formula	symmetry	theory	conventional cell volume [Å³]	number of formula units Z
HfPd5	Cmmm	HSE12s	186.8	2